Calculated properties

When Na2TlNpBr6 (space group R3) is calculated with r2SCAN+U, the net moment is 0.40 μB per atom. We ran r2SCAN meta-GGA on AuBa4 (space group Cm) and found that its net moment is 0.08 μB per atom. When RhCoCr2 (space group I4/mmm) is calculated with r2SCAN meta-GGA, the net moment is 0.00 μB per atom. When Al2MnGe (space group Cmcm) is calculated with r2SCAN meta-GGA, the net moment is 0.00 μB per atom. We ran r2SCAN meta-GGA on Zn5Co3 (space group Fmmm) and found that its net moment is 0.00 μB per atom. We ran r2SCAN meta-GGA on AlNiZr (space group P-62m) and found that its net moment is 0.00 μB per atom. We ran r2SCAN+U on NiBiSbO6 (space group P4_2nm) and found that its net moment is 0.00 μB per atom. When TaTl3Te4 (space group I-43m) is calculated with r2SCAN+rVV10, the net moment is 0.00 μB per atom. We ran r2SCAN+D4 on iodic acid (space group P2_12_12_1) and found that its net moment is 0.00 μB per atom. When Bi15Po2O16Cl15 (space group P4mm) is calculated with HSE06+D3, the net moment is 0.00 μB per atom. We ran vdW-DF-cx on L12 Pt3V (+2% axial strain in the [111] direction) (remark: doubtful) and found that its net moment is 0.31 μB per atom. Experimentally, unstrained Pt3V (Cu3Au type, Pm-3m) has a saturation moment per atom of 0.0253 μB (atomically ordered). We ran r2SCAN meta-GGA on CuEuP (space group P6_3/mmc) and found that its net moment is 2.34 μB per atom. When Ni4Fe5 (space group I4/mmm) is calculated with r2SCAN meta-GGA, the net moment is 1.89 μB per atom. When Mo2TaO6 (space group Pna2_1) is calculated with r2SCAN+U, the net moment is 0.00 μB per atom. When Ba2YSb2 (space group Ibam) is calculated with r2SCAN+rVV10, the net moment is 0.00 μB per atom. When NbTaO4 (space group C2/m) is calculated with r2SCAN meta-GGA, the net moment is 0.00 μB per atom. When VOs (space group Pm-3m) is calculated with r2SCAN meta-GGA, the net moment is 0.37 μB per atom. We ran r2SCAN meta-GGA on Pt4NiV (space group C2/m) and found that its net moment is 0.30 μB per atom. We ran WC on NiV6Si (space group Pm-3) (remark: doubtful: the smearing may have much effect on the result) and found that its net moment is 0.00 μB per atom. When GaRh6Co (space group C2/m) is calculated with r2SCAN meta-GGA, the net moment is 0.00 μB per atom. We ran vdW-DF on Fe4Pd4Pt5 (space group I4/m) and found that its net moment is 1.17 μB per atom. We ran r2SCAN meta-GGA on CeHTe (space group P-6m2) and found that its net moment is 0.00 μB per atom. We ran r2SCAN+U on TiMn2CoO6 (space group R3) and found that its net moment is 0.50 μB per atom. We ran r2SCAN meta-GGA on ZrEuF7 (space group P2_1) and found that its net moment is 0.67 μB per atom.